Computed values

* In3Ga2Al2N7 [I-4m2]: r2SCAN electron effective mass 0.15 m0
* SrCaNBr [R3m]: r2SCAN electron effective mass 0.56 m0
* MgTi₃V₅O₁₆ [P1]: r²SCAN+U electron effective mass 3.60 m0
* tetragonal zinc phosphide: r2SCAN electron effective mass 0.21 m0